First-principles data

Ba5Bi3 (#193)
functional: r2SCAN+rVV10
volume at 300 K: 44.88 Å³/atom
density at 300 K: 6.08 g/cm³
static bulk modulus: 25 GPa
bulk modulus at 0 K: 25 GPa
bulk modulus at 300 K: 23 GPa
heat capacity at constant pressure at 300 K: 203.2 J/(mol K)
measured: density = 6.31 g/cm³ (Mn5Si3 type, X-ray diffraction)

Ir3RuO8 (#71)
functional: PBEsol+DMFT
electronic heat capacity coefficient γ: 17.82 mJ/(mol K²)